Calculated properties

compound; space group; system; method; remark; result; measured
Hf4ZrC4; Cm; -; DFT-r2SCAN; -; incompressibility 198 GPa; -
Tl3Tb2BiSe6; C2/m; -; r²SCAN+rVV10; -; valence-band separation Ev1 − Ev2 1.06 eV; -
CaCeCuS4; P21/m; -; DFT-r2SCAN; -; ΔHf -1.61 eV atom⁻¹; -
LuBi2O4Cl; P4/mmm; -; DFT-r2SCAN; -; static εr 23.2; -
BaIrRhP2; I-4m2; -; PBEsol+DMFT; -; "long-time d-shell moment in the paramagnet (maximum over sites) 0.031 Bohr magnetons; largest equal-time local magnetic moment of any d shell 1.181 Bohr magnetons; effective mass enhancement 1.016"; -
Cd2Zn2S3Se; Cmm2; uniaxial [010] strain of +2.4%; DFT-r2SCAN; -; static εr 9.4; -
Ti2NbCu6Al3; P4/mmm; -1.5% biaxial strain in the (001) plane; DFT-PBEsol; -; (001) out-of-plane strain 1.973 %; -
Cd6ZrO8; Fm-3m; -; RS-DDH; -; computed electronic band gap 1.89 eV; -
ZrCuZnSn; Pmmm; -; DFT-r2SCAN; -; mean interband ε″ (800–2500 nm) 19; -
ε-TeI4; -; -; RPBE; it relaxed far from the starting structure; "lattice parameter a 20.575 Å; lattice constant c 13.271 Å"; a = 16.12, c = 11.2 Å (tetragonal, X-ray diffraction)
Rh8Zn; I4/mmm; -; DFT-r2SCAN; -; "Rh 4d projected DOS at the Fermi level (states/eV per Rh atom) 1.32; Zn 3d projected DOS at the Fermi level (states/eV per Zn atom) 0.036"; -
SrSiO3; Pm-3m; -; DFT-r2SCAN; -; ΔHf -3.02 eV atom⁻¹; SrSiO3 (C2/c): formation enthalpy -1633.9 kJ/mol (298 K)
MoRh4Pt4; I4/mmm; -; DFT-PBEsol; -; ΔHf -0.20 eV atom⁻¹; -
ordered Mg0.5Hg0.5Se; Pmn21; -; r²SCAN+rVV10 and r²SCAN; -; "C44 11.3 GPa; C55 12.9 GPa; C66 13.7 GPa"; -
La3CoO7; Cmcm; -; r²SCAN+U; -; "La 5d PDOS per atom integrated over occupied states 1.1; La 5d-band center vs. EF (occupied states) -2.23 eV; La 4f PDOS per atom integrated over occupied states 0.2; La 4f-band center vs. EF (occupied states) -1.29 eV; Co 3d PDOS per atom integrated over occupied states 6.8; Co 3d-band center vs. EF (occupied states) -4.57 eV"; -
Mg6Zn16InGaTe24; P1; nonmagnetic calculation; HSEsol; -; ΔHf -0.63 eV atom⁻¹; -
TiPtS2Se2; P-3m1; constrained to the HfPtS2Se2 lattice; r²SCAN+D3(BJ); -; "average nearest-neighbor distance 2.494 Å; mean bond length between the Ti site and its 6 nearest neighbours 2.484 Å"; -
SrAsP2; P-1; -; DFT-PBEsol; -; ΔHf -0.63 eV atom⁻¹; -
rhombohedral BiAlO3; R3c; -; DFT-r2SCAN; -; "O 2p PDOS per atom integrated over occupied states 5.1; band center ε_2p − E_VBM of occupied O states -2.59 eV"; -
BeHg4SSe4; R3m; -; DFT-PBEsol; -; ΔHf -0.25 eV atom⁻¹; -
FeTe4; P21/c; no spin; r²SCAN+rVV10; -; ΔHf 0.04 eV atom⁻¹; -
rhombohedral Y2Fe17N3; -; -; DFT-r2SCAN; -; "mean atoms-in-molecules (AIM) basin volume for Y 14.3 Å³; mean atoms-in-molecules (AIM) basin volume for Fe 12.6 Å³; mean atoms-in-molecules (AIM) basin volume for N 10.3 Å³"; -
Ag2HfS2Se; C2/m; uniaxial [010] strain of +1%; DFT-HSE06; -; "distance from Se to its farthest first-shell neighbor 3.118 Å; mean transverse normal strain -0.331 %"; -
KHfO(AsO4); C2/c; -; DFT-r2SCAN; -; V/N 14.4 A^3/atom; -